First-principles data

Task: estimate the r²SCAN result for Te2O5 (ditellurium pentoxide) in P21.
Answer: upper bound on the polarization switching barrier 621 meV atom⁻¹, polar double-well depth (upper bound) 61.2 meV atom⁻¹, intrinsic coercive field Ec (upper bound) 638 MV/cm and energy difference ΔE (non-polar reference minus polar structure) 61.2 meV atom⁻¹